- strontium iron tungstate [P21/c], species: O2, start: crystal: r²SCAN weight fraction released as O2 in the first step 1.6 %